Computed values

formula, space group, method, remark, total spin moment [μB per formula unit]
CoAg2Cu5, P3m1, LDA, another spin order may be lower, 1.67
tetragonal Cu2BaO2, I41/amd, HSE06, -, 0.00